Computed values

1. CrSi28C3 (I-43m): B3LYP formation energy 0.22 eV per atom
2. Ta₂NO₇ (P1̄): r²SCAN+rVV10 formation energy -2.20 eV per atom
3. Hg₄SSe₂Te (R3m): optB88-vdW (remark: doubtful: it includes the strain energy of another functional's geometry) formation energy -0.10 eV per atom
4. In₂AlSb₃ (Cm): PBEsol formation energy -0.07 eV per atom
5. C3F3BrN2S3 (P21/m): r²SCAN+D3(BJ)+SOC formation energy -0.38 eV per atom
6. RbCr(C2O4)2·2H2O (C2/m): r²SCAN+U formation energy -1.46 eV per atom
7. HfCoCuGa (F4̄3m): r2SCAN formation energy -0.32 eV per atom
8. Sr₂Cd₃O₅ (Cmmm): BEEF-vdW formation energy -1.62 eV per atom
9. BaGa₂AlSi (Imm2): r2SCAN formation energy -0.37 eV per atom
10. Ti₃CN₂ (Cm): HSE06 (remark: doubtful: it includes the strain energy of another functional's geometry) formation energy -1.06 eV per atom
11. Nb₈Fe (Fmmm): MACE-MPA-0 (machine-learned potential) formation energy 0.00 eV per atom
12. Cu₆Zn₆In (Immm): r2SCAN formation energy -0.06 eV per atom
13. Zr₄WGe₃ (P3̄1m): r2SCAN formation energy -0.72 eV per atom
14. ScZn3AlO6 (R3m): AM05 (remark: doubtful: it includes the strain energy of another functional's geometry) formation energy -2.30 eV per atom
15. RbNaReBr₆ (P3̄1c): r²SCAN+rVV10 formation energy -1.06 eV per atom
16. Cs2PbBr2ClI (I4mm): r2SCAN formation energy -1.72 eV per atom
17. Ti₃In₃Al₂ (P6̄2m): HSE06 (remark: doubtful: it includes the strain energy of another functional's geometry) formation energy -0.24 eV per atom
18. Ni₄Cu₃ (I4/mmm): r2SCAN formation energy 0.04 eV per atom
19. Cs₅In(P₂Se₆)₂ (P4₂/m): r²SCAN+rVV10 formation energy -0.84 eV per atom
20. BaScPt₂Zn (I4̄m2): r2SCAN formation energy -0.91 eV per atom
21. Pd₂PtBi₆ (P3̄1m): r²SCAN+rVV10 formation energy -0.17 eV per atom
22. LaYSc₂Co (P4/mmm): r2SCAN formation energy -0.01 eV per atom
23. NiSc₂SnO₆ (R3): r²SCAN+U formation energy -2.75 eV per atom
24. bixbyite-type Pm₂O₃: r2SCAN formation energy -3.67 eV per atom